Computed values

Nd5Ir3 (space group P4/ncc) was studied in DFT-r2SCAN, where its mean Bader charge (Nd) equals 1.29 e and its mean Bader charge (Ir) equals -2.15 e.
Within r2SCAN+SOC, MgLaSn (space group P63/mmc) is found to have a volume of 27.9 Å³ per atom.
MgBeS2 (space group I-42d) was studied in DFT-HSE06, where its calculated band gap equals 4.16 eV.
Within r2SCAN with HSE06 band edges, a Ta-on-Al antisite (TaAl) in alumotantite (aluminum tantalate) (remark: further charges may be stable) is found to have a zero phonon line (hole capture at charge +1) of 3.99 eV, a relaxation energy (hole capture at charge +1) of 1.09 eV, a mean phonon energy (hole capture at charge +1) of 76 meV, a lower bound on the Huang Rhys factor (hole capture at charge +1) of 14.3, a classical barrier to nonradiative capture (hole capture at charge +1) of 1.92 eV and an emission peak if radiative (hole capture at charge +1) of 2.90 eV.
Within DFT-r2SCAN, Ti4C2BiAs (space group P-6m2) is found to have a permittivity at 633 nm (ε1) of -0.09 and a permittivity at 633 nm (ε2) of 18.
Al2SSeTe (space group Cm) was studied in DFT (LDA) (remark: doubtful: it includes the strain energy of another functional's geometry), where its formation energy equals -0.73 eV per atom.
scheelite hafnium germanate was studied in DFT-r2SCAN, where its formation energy equals -2.84 eV per atom.
La6Te4SO (space group C2/m) (at 2 GPa) was studied in DFT-r2SCAN, where its lowest optical phonon at the zone centre (negative if imaginary) equals 52.33 cm⁻¹.
BiTeSe (space group C2/m) (at 600 K) was studied in r2SCAN+rVV10, where its lattice thermal conductivity equals 0.79 W/(m K), its isotopically pure lattice thermal conductivity equals 0.80 W/(m K), its lattice thermal conductivity in 100 nm grains equals 0.64 W/(m K), its lattice thermal diffusivity equals 0.60 mm²/s, its isochoric heat capacity equals 1.33 MJ/(m³ K) and its heat capacity weighted anharmonic linewidth percent of frequency equals 6.1.
Within r2SCAN+rVV10, AuGa5Te8(100) surface (space group C2) (a half-occupied layer of Te termination above Ga) is found to have a surface energy of 0.42 J/m².
Within r2SCAN+rVV10, Pt5CuAs (space group P4/mmm) is found to have a formation energy of -0.16 eV per atom.
A sheet of YTeBr (space group Pmmn) (1 layer) was studied in rVV10, where its cleavage energy equals 0.26 J/m².
Ti3SnO8 (space group Cmmm) was studied in r2SCANh, where its magnetic moment equals 0.00 μB per atom.
Within DFT-r2SCAN, VGa2Al8 (space group P-1) (remark: doubtful: it includes the strain energy of another functional's geometry) is found to have a formation energy of -0.05 eV per atom.
CaCo2O2(PO4)2 (space group Fddd) was studied in r2SCAN+U, where its states at the Fermi level per eV per atom of its element (Ca 3d) equals 0.008, its states at the Fermi level per eV per atom of its element (Co 3d) equals 0.29, its states at the Fermi level per eV per atom of its element (P 3p) equals 0.004 and its states at the Fermi level per eV per atom of its element (O 2p) equals 0.25.
Y2IrAu (space group Fm-3m) was studied in DFT-r2SCAN, where its shear modulus equals 37.5 GPa, its Young's modulus equals 102 GPa, its Poisson ratio equals 0.35, its density equals 11 g/cm³, its hydrostatic bulk modulus equals 116 GPa and its universal anisotropy index equals 0.00.
AgBi2IrO6 (space group R3) was studied in DFT-r2SCAN, where its sunlight absorbed by an opaque piece equals 70 %, its daylight through a 10 nm film equals 70 %, its width of hyperbolic range equals 0.05 eV and its mean interband ε2 from 800 to 2500 nm equals 13.
Within DFT-r2SCAN, La5In2Sn (space group I4/mcm) is found to have a states at Fermi level with spin-orbit coupling of 0.76 per eV per atom.
ordered In0.5Al0.5Sb (space group I-42d) (temperature: 300, bands: hse06, doping: 19) was studied in r2SCAN's bands fitted to HSE06's (with spin-orbit coupling), where its band gap of the bands used, in HSE06 with spin-orbit coupling, negative for an overlap equals 1.15 eV.
Within r2SCAN+U shifted to the HSE06 gap, MgSnVCl6 (space group P-31c) is found to have a refractive index at long wavelengths of 1.94, an electronic permittivity of 3.76, a refractive index at 589 nm of 2.00, a birefringence at long wavelengths of 0.008, a birefringence at 589 nm of 0.011 and a Abbe number of 19.
MgHfZrZn (space group P4mm) was studied in DFT-r2SCAN, where its nearest neighbours (Mg–Zn) equals 2.80 Å, its nearest neighbours (Zr–Zn) equals 2.94 Å and its nearest neighbours (Hf–Hf) equals 3.13 Å.
Within r2SCAN with HSE06 band edges, a Li substitutional on Ca (LiCa) in calcium magnesium tungstate (space group P2_1/c) (in the growth that favours it most) is found to have a formation energy with Fermi level at valence band top (charge +1) of 1.38 eV, a formation energy with Fermi level at valence band top (charge 0) of 1.91 eV and a formation energy with Fermi level at valence band top (charge -1) of 3.19 eV.
NbNi6In (space group P4/mmm) was studied in DFT-r2SCAN, where its width of hyperbolic range equals 0.00 eV and its mean interband ε2 from 800 to 2500 nm equals 57.
A Li substitutional on Cd (LiCd) in HgCd2SeS2 (space group Cmc2_1) (in the growth that favours it most) was studied in r2SCAN+rVV10 with HSE06 band edges (remark: further charges may be stable), where its formation energy with Fermi level in mid gap equals 0.38 eV.